YIrB4 (space group Pbam, #55)
functional: DFT (r2SCAN)
E_hull: 53 meV atom⁻¹
energy of cohesion: 6.65 eV atom⁻¹
total DOS at the Fermi energy: 0.18 per eV per atom
unrenormalised electronic heat capacity coefficient: 2.58 mJ/(mol K²)
ρ: 8.75 g cm⁻³
formation enthalpy with spin-orbit coupling: -0.648 eV atom⁻¹